Crystal  Space group  Case  Method  Remark  Result
PtS2  #166  conduction-band electrons  HSE06 + spin-orbit coupling  -  maximum S²σ/τ at 300 K for abs(S) ≥ 100 μV/K 20 ×10¹⁰ W/(m K² s)
AlH2P3O10·2H2O  #13  (100) surface, H termination above a half-occupied layer of O, H, H, a half-occupied layer of O and P  r2SCAN+rVV10  -  energy per unit area to cleave the crystal 39.6 meV Å⁻²; unoccupied surface-state position below the conduction band edge 0.51 eV; average surface stress (fxx + fyy)/2 (positive in tension) -0.3 N/m
TaSe2  #187  (0001) surface, alternative slab cut  r2SCAN+rVV10  -  γ_surf 0.2 J/m²
Mg4AuZn  #97  -  r2SCAN meta-GGA  -  imaginary part of the dielectric constant due to interband transitions at 0.5 eV 92; imaginary part of the dielectric constant due to interband transitions at 0.75 eV 76; imaginary part of the dielectric constant due to interband transitions at 1 eV 82; imaginary part of the dielectric constant due to interband transitions at 1.25 eV 46; imaginary part of the dielectric constant due to interband transitions at 1.5 eV 25; imaginary part of the dielectric constant due to interband transitions at 2 eV 12
Rb2KCeBr6  P21/c  -  r2SCAN+U  -  opposite-spin valence band edge below the VBM 1.55 eV; spin splitting between the conduction band edges 0.86 eV
C15H15NSe2  #2  -  HSE06 hybrid DFT  -  calculated minimum direct band gap 3.88 eV; calculated Eg (with SOC) 3.80 eV
TaPd5  #65  -  SevenNet-l3i5 (machine-learned potential)  -  lowest zone-center optical phonon frequency (negative if imaginary) 77.78 1/cm
K2ReI6  #14  -  r2SCAN+rVV10  -  mass-specific isochoric heat capacity at 298 K 0.215 J/(g K)
InGaNSb  #160  -  GGA-PBEsol  -  enthalpy of formation 0.1 eV/atom
Fe4CoGe  #123  -  r2SCAN meta-GGA  -  mass density 8.20 g/cm³; decomposition energy (negative if stable) 107 meV per atom; atomisation energy per atom 4.56 eV/atom; DOS at EF 0.46 per eV per atom
Zn4(P2S6)3  #12  -  r2SCAN+rVV10  -  mass-specific isochoric heat capacity at 298 K 0.573 J/(g K)
CaY2Te4  #74  300 K  r2SCAN+rVV10  -  phononic part of the thermal conductivity 3.5 W m-1 K-1; lattice thermal conductivity without isotope scattering 3.6 W m-1 K-1; κph with boundary scattering for 100 nm grains 2.2 W m-1 K-1; lattice thermal diffusivity 3.0 mm²/s; CV 1.18 MJ/(m³ K); heat-capacity-weighted anharmonic phonon linewidth as a percentage of frequency 1.1
Zn2FeV3O8  #166  -  r2SCAN+U  without LO-TO splitting  top zone-centre optical mode 696 1/cm
K4CdAs2  #166  -  r2SCAN+rVV10  -  calculated minimum direct band gap 1.05 eV
P-3m1 CaZn2As2(0001) on Cmcm KCuO2(010), fit 3  -  -  r2SCAN+rVV10  -  work of separation W_sep 0.181 J/m²; minimum distance across the interface d_min 3.17 Å; interface dipole (ID) 0.785 eV
Ba2CrF6  #14  -  r2SCAN+U  -  largest on-site spin moment (sphere-integrated) 3.06 μB; stabilization energy of the best altermagnetic state over the best competing magnetic state -0.3 meV per magnetic atom
Sc6Hf8N15  #87  -  r2SCAN meta-GGA  -  shear modulus 176 GPa; Young's modulus 425 GPa
HfTa2Mo  #123  -  WC  -  calculated electronic band gap 0.0 eV
Ti4FeRu3  Pmmm  -  r2SCAN + spin-orbit coupling  -  magnetocrystalline anisotropy coefficient 0.0045 MJ/m³
wurtzite BeS  P63mc  -  r2SCAN meta-GGA  -  TDDFT absorption depth at 30.4 nm 275.8 nm; TDDFT absorption depth at 58.4 nm 12.7 nm; reflectance at a wavelength of 30.4 nm from time-dependent density functional theory 0.37 %; reflectance at a wavelength of 58.4 nm from time-dependent density functional theory 19.6 %; absorption length ratio L_abs(30.4 nm)/L_abs(58.4 nm) 21.8
Ti2TaRu6Al3  #164  neutral titanium antisite on the aluminum site (Ti_Al) (site 1 of 2), supercell size: 36 atoms, reference: pure elements  r2SCAN-L  doubtful: it includes the strain energy of another functional's geometry  E_f -0.1 eV
tetragonal InTe  #140  -  r2SCAN's bands fitted to HSE06's (with spin-orbit coupling)  -  signed HSE06+SOC energy gap of the underlying bands (negative = overlap) 0.15 eV
GaSb/Cd0.1875Zn0.8125Te (substrate: InAs(110))  -  -  HSE06 + spin-orbit coupling  this method failed a lab check: barrier for electrons  barrier height for electrons going from GaSb to Cd0.1875Zn0.8125Te 0.460 eV
Pd3Cu2Ga  #65  -  r2SCAN meta-GGA  -  dNN(Pd–Ga) 2.55 Å; dNN(Pd–Cu) 2.59 Å